First-principles data

At the PET-MAD-S 1.6+D3(BJ) (machine-learned potential) level, NaTaN₂ (space group I-42d, No. 122) shows a unit-cell volume of 247.6 Å³ and a number of formula units Z of 4. At the HSE06+D3 level, CuBe₂GaTe₄ (space group Pc, No. 7) shows a unit-cell volume (Z = 2) of 377.0 Å³. At the LDA level, BeCu₂SiS₄ (space group Aem2, No. 39) shows a unit-cell volume (32 atoms) of 506.7 Å³ and a volume per atom of 15.84 Å³. According to r²SCAN, InMnVF₆ (space group P312, No. 149) has a unit-cell volume (9 atoms) of 149.8 Å³. At the HSE06 level, Ba₂Ge₃SiO₁₀ (space group P2₁, No. 4) shows a unit-cell volume of 524.2 Å³ and a number of formula units Z of 2. At the PBEsol level, Cs2K2ZnSb2 (space group R-3m) shows a unit-cell volume (hexagonal axes, Z = 3) of 957.1 Å³. At the PBEsol level, TiMnCoGe (space group F-43m, No. 216) shows a unit-cell volume (Z = 4) of 189.4 Å³. According to HSE06, Na₃Sr₃P₂Sb (space group P-62m, No. 189) has a unit-cell volume (9 atoms) of 245.5 Å³. According to r²SCAN, CdHg₆SeTeS₅ (space group Cm, No. 8) has a unit-cell volume (28 atoms) of 773.3 Å³ and a volume per atom of 27.62 Å³. According to r²SCAN, YNb₃O₉ (space group Pmc2₁, No. 26) has a unit-cell volume of 341.9 Å³, a number of atoms in the cell of 26 and a volume per atom of 13.15 Å³. According to MACE-MPA-0 (machine-learned potential), Hf₄Pd (space group I4/mmm, No. 139) has a unit-cell volume (10 atoms) of 206.1 Å³ and a volume per atom of 20.61 Å³. At the r²SCAN level, Ni6GaB2 (space group Immm) shows a unit-cell volume of 346.0 Å³ and a number of atoms in the cell of 36. According to r²SCAN, LaCrO₄ (space group C2/c, No. 15) has a unit-cell volume (24 atoms) of 321.8 Å³. According to r²SCAN, Ag₃Ge₂ (space group P-3m1, No. 164) has a unit-cell volume of 98.50 Å³ and a number of atoms in the cell of 5. At the r²SCAN+rVV10 level, C24H12Cl4N4O2S8 (space group P-1) shows a unit-cell volume (Z = 1) of 677.7 Å³. At the HSE06 level, Nb₄Mn₄Ni₄GaSi₃ (space group P-43m, No. 215) (remark: doubtful) shows a unit-cell volume of 221.4 Å³ and a number of formula units Z of 1.